DFT results

| Crystal | Space group | lab value | Functional | Result |
|---|---|---|---|---|
| ZnCuAu | P3m1 | - | MACE-MPA-0 (machine-learned potential) | VRH shear modulus G 26.18 GPa; isotropic Young's modulus in the Voigt–Reuss–Hill (VRH) scheme 73.27 GPa; single-crystal elastic constant C11 191.2 GPa; single-crystal elastic constant C12 99.47 GPa; single-crystal elastic constant C13 78.65 GPa; single-crystal elastic constant C33 194.8 GPa |
| paraelectric SbSI | Pnma | SbSI (phase not stated): formation enthalpy -0.367 eV/atom (vapour pressure measurement) | DFT (r2SCAN) | enthalpy of formation -0.37 eV atom⁻¹ |